| compound | symmetry | experiment | theory | energy of formation [eV/atom] |
|---|---|---|---|---|
| Ba4Ca3Sr2 | P-1, No. 2 | - | r2SCAN meta-GGA | -0.03 |
| α-ClIn | - | formation enthalpy = -186.2 kJ/mol (298.15 K) | vdW-DF3-opt2 | -0.98 |
| HoTaC2 | R-3m | - | r2SCAN meta-GGA | -0.69 |
| Cs2ThBr6 | Fm-3m | - | MACE-MPA-0 (machine-learned potential) | -2.03 |
| In2Y3Zn | P-3m1, No. 164 | - | r2SCAN meta-GGA | -0.54 |
| PtSr2 | Pnnm, No. 58 | - | r2SCAN meta-GGA | -0.70 |
| MgN2Sn | I-42d, No. 122 | - | RPA@r2SCAN | -0.47 |
| BrCa3H5 | Cmcm, No. 63 | - | r2SCAN meta-GGA | -0.94 |
| CdGa2O4 | R3m | CdGa2O4 (cubic): formation enthalpy = -1355.6 kJ/mol, or -2.0071 eV/atom (298 K) | r2SCAN meta-GGA | -1.83 |
| mullite-type Bi2Fe4O9 | - | - | r2SCAN meta-GGA | -1.55 |
| CsNpSSe | P-3m1, No. 164 | - | r2SCAN+rVV10 | -1.86 |
| CaGeSe2 | Pm, No. 6 | - | r2SCAN+rVV10 | -1.25 |
| CaP2Pd3 | C2/m, No. 12 | - | r2SCAN meta-GGA | -0.85 |
| InPt2RhSn2Y3 | Amm2, No. 38 | - | r2SCAN meta-GGA | -1.11 |
| CdPbSe4Sn2 | P2/m, No. 10 | - | PET-OMAD-S (machine-learned potential) | -0.46 |
| As2Mn2Zn | P-3m1, No. 164 | - | rVV10 | 0.09 |